Simulation summary

Sc4HfTiO10 [Amm2] by r2SCAN → unit cell volume 416.0 Å³, number of atoms in the cell 32
Cd$_{4}$HgSe$_{2}$Te$_{3}$ [No. 160] by MACE-MPA-0 (machine-learned potential) → unit cell volume (hexagonal axes) 1025 Å³, number of formula units Z 3, volume per atom 34.17 Å³